DFT results

LaLiCdAs2 (P3m1) (-1.5% biaxial strain in the (0001) plane) was studied in HSE, where its lattice strain Δd/d0 of the (0001) planes equals 1.017 %.

Within r²SCAN, Ca3Au2AgTl3 (P-62m) ((0001) in-plane biaxial strain of -1.5%) is found to have a lattice strain Δd/d0 of the (0001) planes of 1.760 %.

Within r²SCAN, ZnAlAsSe (R3m) ((0001) in-plane biaxial strain of -0.5%) is found to have a lattice strain Δd/d0 of the (0001) planes of 0.267 %.